SiGeO4 [I-4m2] by DFT (PBE) -> cell volume V (12 atoms) 118.1 Å³
monoclinic Br2Ca4STe [No. 10] by optPBE-vdW -> cell volume V 223.7 Å³, number of atoms in the cell 8